Simulation summary

1. braunite (Mn7SiO12): PBE0 cell volume V 1661 Å³, number of atoms in the cell 160, volume per atom 10.38 Å³
2. NbO (space group Pm-3m): DFT (LDA) cell volume V 72.21 Å³, number of atoms in the cell 6
3. Rb2ThSi3O9 (space group #176): DFT-r2SCAN cell volume V 492.9 Å³, number of atoms in the cell 30, volume per atom 16.43 Å³
4. WRu2Co (space group #123): DFT-PBEsol cell volume V (4 atoms) 52.25 Å³